Calculations on Ni5PdTe12 [C2/m] with r²SCAN+rVV10 yield an energy above hull of 13 meV/atom, a cohesive energy of 3.53 eV/atom, a states at Fermi level of 0.46 per eV per atom, an unenhanced Sommerfeld coefficient of 19.4 mJ/(mol K²), a density of 7.52 g/cm³ and a formation energy with spin-orbit coupling of -0.250 eV/atom. Calculations on Ca₂Mn₂C₃ [C2/m] with DFT (r2SCAN) yield an energy above hull of 109 meV/atom, a cohesive energy of 4.87 eV/atom, a states at Fermi level of 0.34 per eV per atom, an unenhanced Sommerfeld coefficient of 5.60 mJ/(mol K²) and a density of 4.07 g/cm³. Calculations on TaWMo2 [Fm-3m] with DFT (r2SCAN) yield an energy above hull of 2 meV/atom, a cohesive energy of 6.94 eV/atom, a states at Fermi level of 0.47 per eV per atom, an unenhanced Sommerfeld coefficient of 4.40 mJ/(mol K²), a density of 14.3 g/cm³ and a formation energy with spin-orbit coupling of -0.140 eV/atom. With DFT (r2SCAN), we obtain for Ca₃Cu₆P₅ [Pmmn] an energy above hull of 36 meV/atom, a cohesive energy of 3.99 eV/atom, a states at Fermi level of 0.30 per eV per atom, an unenhanced Sommerfeld coefficient of 9.8 mJ/(mol K²) and a density of 4.89 g/cm³. Calculations on ordered HfTa₀.₅Nb₂.₅ [I4/mmm] with DFT (r2SCAN) yield an energy above hull of 57 meV/atom, a cohesive energy of 6.55 eV/atom, a states at Fermi level of 1.42 per eV per atom, an unenhanced Sommerfeld coefficient of 13.36 mJ/(mol K²), a density of 10.92 g/cm³ and a formation energy with spin-orbit coupling of 0.051 eV/atom. Calculations on SmRhSi3 [I4mm] with DFT (r2SCAN) yield an energy above hull of 0.0 meV/atom, a states at Fermi level of 0.31 per eV per atom, an unenhanced Sommerfeld coefficient of 3.65 mJ/(mol K²) and a density of 6.51 g/cm³. Calculations on Pd₆Ga₂B [Fm3̄m] with DFT (r2SCAN) yield an energy above hull of 75 meV/atom, a cohesive energy of 4.50 eV/atom, a states at Fermi level of 0.40 per eV per atom, an unenhanced Sommerfeld coefficient of 8.37 mJ/(mol K²) and a density of 10.27 g/cm³. Calculations on Y2Mg2Ru [I4/mmm] with DFT (r2SCAN) yield an energy above hull of 0.0 meV/atom, a cohesive energy of 3.84 eV/atom, a states at Fermi level of 0.47 per eV per atom, an unenhanced Sommerfeld coefficient of 5.60 mJ/(mol K²) and a density of 4.56 g/cm³. With DFT (r2SCAN), we obtain for VCoNi₁₄ [Amm2] an energy above hull of 55 meV/atom, a cohesive energy of 4.66 eV/atom, a states at Fermi level of 1.13 per eV per atom, an unenhanced Sommerfeld coefficient of 42.4 mJ/(mol K²) and a density of 9.07 g/cm³. Calculations on NiTi₆N₃ [P2₁/m] with DFT (r2SCAN) yield an energy above hull of 72 meV/atom, a cohesive energy of 6.01 eV/atom, a states at Fermi level of 0.51 per eV per atom, an unenhanced Sommerfeld coefficient of 12.0 mJ/(mol K²) and a density of 5.36 g/cm³. Calculations on CoGa4 [Im-3m] with DFT (r2SCAN) yield an energy above hull of 69 meV/atom, a cohesive energy of 3.30 eV/atom, a states at Fermi level of 0.50 per eV per atom, an unenhanced Sommerfeld coefficient of 5.90 mJ/(mol K²) and a density of 6.73 g/cm³. With DFT (r2SCAN), we obtain for PtAlSi [F4̄3m] an energy above hull of 0.0 meV/atom, a cohesive energy of 5.44 eV/atom, a states at Fermi level of 0.30 per eV per atom, an unenhanced Sommerfeld coefficient of 2.13 mJ/(mol K²), a density of 8.52 g/cm³ and a formation energy with spin-orbit coupling of -0.798 eV/atom. Calculations on La₅Sn₂OSe [P4/mmm] with r²SCAN+rVV10 yield an energy above hull of 84 meV/atom, a cohesive energy of 5.36 eV/atom, a states at Fermi level of 0.61 per eV per atom, an unenhanced Sommerfeld coefficient of 12.96 mJ/(mol K²), a density of 6.36 g/cm³ and a formation energy with spin-orbit coupling of -1.630 eV/atom. With DFT (r2SCAN), we obtain for Sc4Ni2Al [P63/mmc] an energy above hull of 100 meV/atom, a cohesive energy of 4.49 eV/atom, a states at Fermi level of 0.78 per eV per atom, an unenhanced Sommerfeld coefficient of 12.88 mJ/(mol K²) and a density of 4.22 g/cm³. Calculations on Fr₅PdO₂Se [P4/mmm] with r²SCAN+rVV10 yield an energy above hull of 49 meV/atom, a states at Fermi level of 0.39 per eV per atom, an unenhanced Sommerfeld coefficient of 8.37 mJ/(mol K²), a density of 6.42 g/cm³ and a formation energy with spin-orbit coupling of -1.060 eV/atom. With DFT (r2SCAN), we obtain for ordered ScRh₂Ga₀.₅Al₀.₅ [P4/mmm] an energy above hull of 0.0 meV/atom, a cohesive energy of 5.63 eV/atom, a states at Fermi level of 0.12 per eV per atom, an unenhanced Sommerfeld coefficient of 1.12 mJ/(mol K²) and a density of 8.40 g/cm³. With r²SCAN+rVV10, we obtain for BaAg₂CrSe₄ [I222] an energy above hull of 103 meV/atom, a cohesive energy of 3.71 eV/atom, a states at Fermi level of 0.15 per eV per atom, an unenhanced Sommerfeld coefficient of 2.88 mJ/(mol K²) and a density of 5.80 g/cm³. With DFT (r2SCAN), we obtain for AuZn2 [Cmcm] an energy above hull of 20 meV/atom, a cohesive energy of 2.30 eV/atom, a states at Fermi level of 0.24 per eV per atom, an unenhanced Sommerfeld coefficient of 1.65 mJ/(mol K²), a density of 11.98 g/cm³ and a formation energy with spin-orbit coupling of -0.190 eV/atom. With DFT (r2SCAN), we obtain for Sc₄Au₂ZnGa [R3̄m] an energy above hull of 26 meV/atom, a cohesive energy of 4.10 eV/atom, a states at Fermi level of 0.63 per eV per atom, an unenhanced Sommerfeld coefficient of 11.84 mJ/(mol K²), a density of 7.70 g/cm³ and a formation energy with spin-orbit coupling of -0.708 eV/atom. With DFT (r2SCAN), we obtain for MnCu₈Ga₂ [C2/m] an energy above hull of 46 meV/atom, a cohesive energy of 3.70 eV/atom, a states at Fermi level of 0.27 per eV per atom, an unenhanced Sommerfeld coefficient of 7.0 mJ/(mol K²) and a density of 8.61 g/cm³. Calculations on Sc₃NiRu₂ [P4/mmm] with DFT (r2SCAN) yield an energy above hull of 0.0 meV/atom, a cohesive energy of 5.48 eV/atom, a states at Fermi level of 0.36 per eV per atom, an unenhanced Sommerfeld coefficient of 5.10 mJ/(mol K²) and a density of 6.82 g/cm³. With DFT (r2SCAN), we obtain for Cr₂Rh₉Pt [P1̄] an energy above hull of 29 meV/atom, a cohesive energy of 5.24 eV/atom, a states at Fermi level of 1.02 per eV per atom, an unenhanced Sommerfeld coefficient of 28.8 mJ/(mol K²), a density of 12.32 g/cm³ and a formation energy with spin-orbit coupling of -0.102 eV/atom. Calculations on Ta₃Ru₂ [P4/mmm] with DFT (r2SCAN) yield an energy above hull of 62 meV/atom, a cohesive energy of 7.61 eV/atom, a states at Fermi level of 0.80 per eV per atom, an unenhanced Sommerfeld coefficient of 9.40 mJ/(mol K²), a density of 15.29 g/cm³ and a formation energy with spin-orbit coupling of -0.331 eV/atom. Calculations on LaSc4Pd5 [P4/mmm] with DFT (r2SCAN) yield an energy above hull of 18 meV/atom, a cohesive energy of 4.93 eV/atom, a states at Fermi level of 0.52 per eV per atom, an unenhanced Sommerfeld coefficient of 12.3 mJ/(mol K²) and a density of 7.43 g/cm³. With r²SCAN+rVV10, we obtain for Ce₂AmBi₃ [P3̄m1] an energy above hull of 33 meV/atom, a cohesive energy of 4.17 eV/atom, a states at Fermi level of 1.27 per eV per atom, an unenhanced Sommerfeld coefficient of 18.00 mJ/(mol K²), a density of 9.19 g/cm³ and a formation energy with spin-orbit coupling of -0.974 eV/atom. Calculations on Sr₃Ag₁₁ [Immm] with DFT (r2SCAN) yield an energy above hull of 22 meV/atom, a cohesive energy of 2.83 eV/atom, a states at Fermi level of 0.30 per eV per atom, an unenhanced Sommerfeld coefficient of 10.1 mJ/(mol K²) and a density of 7.58 g/cm³. Calculations on Na₂B₂₉ [Imm2] with DFT (r2SCAN) yield an energy above hull of 60 meV/atom, a cohesive energy of 5.88 eV/atom, a states at Fermi level of 0.10 per eV per atom, an unenhanced Sommerfeld coefficient of 7.1 mJ/(mol K²) and a density of 2.40 g/cm³. Calculations on ordered Sc₃Te₀.₅Se₁.₅ [P2₁/m] with DFT (r2SCAN) yield an energy above hull of 89 meV/atom, a cohesive energy of 4.69 eV/atom, a states at Fermi level of 0.47 per eV per atom, an unenhanced Sommerfeld coefficient of 5.60 mJ/(mol K²), a density of 4.71 g/cm³ and a formation energy with spin-orbit coupling of -1.288 eV/atom. Calculations on CuAgAu [P2₁/m] with DFT (r2SCAN) yield an energy above hull of 39 meV/atom, a cohesive energy of 3.41 eV/atom, a states at Fermi level of 0.27 per eV per atom, an unenhanced Sommerfeld coefficient of 1.89 mJ/(mol K²), a density of 13.16 g/cm³ and a formation energy with spin-orbit coupling of -0.026 eV/atom. Calculations on CaMg₂Ag₄Al [R3̄m] with DFT (r2SCAN) yield an energy above hull of 92 meV/atom, a cohesive energy of 2.73 eV/atom, a states at Fermi level of 0.33 per eV per atom, an unenhanced Sommerfeld coefficient of 6.24 mJ/(mol K²) and a density of 5.71 g/cm³. Calculations on Ni3AlGe [P-1] with DFT (r2SCAN) yield an energy above hull of 83 meV/atom, a cohesive energy of 4.63 eV/atom, a states at Fermi level of 0.32 per eV per atom, an unenhanced Sommerfeld coefficient of 3.80 mJ/(mol K²) and a density of 7.84 g/cm³. With r²SCAN+rVV10, we obtain for Ba₄BiSe₂ [I4₁/amd] an energy above hull of 104 meV/atom, a cohesive energy of 4.11 eV/atom, a states at Fermi level of 0.42 per eV per atom, an unenhanced Sommerfeld coefficient of 6.93 mJ/(mol K²), a density of 5.21 g/cm³ and a formation energy with spin-orbit coupling of -1.698 eV/atom.